monoclinic MoTe$_2$ was studied in HSE06, intrinsic part, bands filled at 300 K, where its spin Hall conductivity in HSE06 equals -4 ħ/e S/cm and its spin Hall conductivity in HSE06 with the spin along its own flow equals 59 ħ/e S/cm.